Computed values

Hf₂BaO₅ (C2/m)
functional: DFT-r2SCAN
stiffness coefficient c44: 81.6 GPa
stiffness coefficient c55: 47.6 GPa
stiffness coefficient c66: 58.0 GPa
stiffness coefficient c15: 0.8 GPa
stiffness coefficient c25: -7.5 GPa
stiffness coefficient c35: -11.4 GPa

In₂Co₃Ge₂ (C2/m)
functional: DFT-r2SCAN
bare plasma frequency ωpl: 2.31 eV
RMS Fermi velocity: 2.84 ×10⁵ m/s
product of electrical resistivity ρ and carrier mean free path λ: 28.0 ×10⁻¹⁶ Ω m²
smallest intraband plasma frequency: 2.06 eV
maximum plasma frequency: 2.52 eV
electrical resistivity times electron mean free path (ρ·λ) for transport along the best axis: 24.7 ×10⁻¹⁶ Ω m²

HfLaN₂ (R3̄m)
functional: r2SCAN+SOC
formation energy per atom: -1.78 eV atom⁻¹

Mn₂Ti₂C₃ (C2/m)
functional: DFT-r2SCAN
Mn NQCC (absolute value): 33.4 MHz
highest zero-field quadrupole resonance frequency of the Mn nuclei: 10.0 MHz